DFT results

Calculations on Al2Np2O5 in P4/mmm with r²SCAN+U yield a main component V<sub>zz</sub> of the EFG tensor at Al of 0.42 ×10²¹ V/m², an aluminum electric field gradient (EFG) asymmetry parameter of 0.81, a magnitude of C<sub>Q</sub>(Al) of 1.48 MHz and a highest NQR transition frequency for Al of 0.403 MHz. With r²SCAN, we obtain for Sc1 Ti1 Zr4 in No. 2 a main component V<sub>zz</sub> of the EFG tensor at Sc of 2.64 ×10²¹ V/m², a scandium electric field gradient (EFG) asymmetry parameter of 0.71, a magnitude of C<sub>Q</sub>(Sc) of 14.1 MHz, a highest NQR transition frequency for Sc of 2.85 MHz, a main component V<sub>zz</sub> of the EFG tensor at Ti of -1.71 ×10²¹ V/m² and a titanium electric field gradient (EFG) asymmetry parameter of 0.93. With r²SCAN, we obtain for MgCu2-type SrAl<sub>2</sub> in No. 227 a main component V<sub>zz</sub> of the EFG tensor at Sr of 0.00 ×10²¹ V/m², a main component V<sub>zz</sub> of the EFG tensor at Al of 1.00 ×10²¹ V/m², an aluminum electric field gradient (EFG) asymmetry parameter of 0.00, a magnitude of C<sub>Q</sub>(Al) of 3.53 MHz and a highest NQR transition frequency for Al of 1.06 MHz. Calculations on Co2 F8 Mg1 Na1 in No. 65 with r²SCAN+U yield a main component V<sub>zz</sub> of the EFG tensor at Na of 0.71 ×10²¹ V/m², a sodium electric field gradient (EFG) asymmetry parameter of 0.15, a magnitude of C<sub>Q</sub>(Na) of 1.78 MHz, a highest NQR transition frequency for Na of 0.891 MHz, a main component V<sub>zz</sub> of the EFG tensor at Mg of 0.91 ×10²¹ V/m² and a magnesium electric field gradient (EFG) asymmetry parameter of 0.12. Calculations on Cu1 Fr2 S4 V1 in No. 70 with r²SCAN+rVV10 yield a main component V<sub>zz</sub> of the EFG tensor at V of -1.19 ×10²¹ V/m², a vanadium electric field gradient (EFG) asymmetry parameter of 0.82, a magnitude of C<sub>Q</sub>(V) of 1.49 MHz, a highest NQR transition frequency for V of 0.297 MHz, a main component V<sub>zz</sub> of the EFG tensor at S of -3.39 ×10²¹ V/m² and a sulfur electric field gradient (EFG) asymmetry parameter of 0.82. Calculations on O12 P4 Sb1 in No. 4 with r²SCAN yield a main component V<sub>zz</sub> of the EFG tensor at Sb of -4.79 ×10²¹ V/m², an antimony electric field gradient (EFG) asymmetry parameter of 0.79, a magnitude of C<sub>Q</sub>(Sb) of 62.9 MHz and a highest NQR transition frequency for Sb of 17.2 MHz. Calculations on F6 Na1 Ru1 in No. 148 with r²SCAN yield a main component V<sub>zz</sub> of the EFG tensor at Na of -0.24 ×10²¹ V/m², a sodium electric field gradient (EFG) asymmetry parameter of 0.00, a magnitude of C<sub>Q</sub>(Na) of 0.606 MHz, a highest NQR transition frequency for Na of 0.303 MHz, a main component V<sub>zz</sub> of the EFG tensor at Ru of -0.45 ×10²¹ V/m² and a ruthenium electric field gradient (EFG) asymmetry parameter of 0.03. Calculations on Ag4 Sb2 Sr1 in No. 166 with r²SCAN yield a main component V<sub>zz</sub> of the EFG tensor at Sr of -0.86 ×10²¹ V/m², a strontium electric field gradient (EFG) asymmetry parameter of 0.00, a magnitude of C<sub>Q</sub>(Sr) of 6.33 MHz, a highest NQR transition frequency for Sr of 1.05 MHz, a main component V<sub>zz</sub> of the EFG tensor at Sb of 1.98 ×10²¹ V/m² and an antimony electric field gradient (EFG) asymmetry parameter of 0.00. Calculations on Cl5 Na2 Np1 in No. 63 with r²SCAN+U yield a main component V<sub>zz</sub> of the EFG tensor at Na of 0.179 ×10²¹ V/m², a sodium electric field gradient (EFG) asymmetry parameter of 0.19, a magnitude of C<sub>Q</sub>(Na) of 0.449 MHz and a highest NQR transition frequency for Na of 0.226 MHz. Calculations on Ag1 Co1 F6 in No. 2 with r²SCAN+U+rVV10 yield a main component V<sub>zz</sub> of the EFG tensor at Ag of -29.8 ×10²¹ V/m², a silver electric field gradient (EFG) asymmetry parameter of 0.01, a main component V<sub>zz</sub> of the EFG tensor at Co of 7.36 ×10²¹ V/m², a cobalt electric field gradient (EFG) asymmetry parameter of 0.05, a magnitude of C<sub>Q</sub>(Co) of 74.7 MHz and a highest NQR transition frequency for Co of 16.0 MHz. With r²SCAN, we obtain for Ni4 Pt3 V1 in No. 139 a main component V<sub>zz</sub> of the EFG tensor at V of 1.48 ×10²¹ V/m², a vanadium electric field gradient (EFG) asymmetry parameter of 0.00, a magnitude of C<sub>Q</sub>(V) of 1.86 MHz, a highest NQR transition frequency for V of 0.399 MHz, a main component V<sub>zz</sub> of the EFG tensor at Ni of 1.33 ×10²¹ V/m² and a nickel electric field gradient (EFG) asymmetry parameter of 0.92. With r²SCAN, we obtain for Al3 La2 Zn5 in No. 72 a main component V<sub>zz</sub> of the EFG tensor at La of 5.70 ×10²¹ V/m², a lanthanum electric field gradient (EFG) asymmetry parameter of 0.04, a magnitude of C<sub>Q</sub>(La) of 28.4 MHz and a highest NQR transition frequency for La of 6.09 MHz.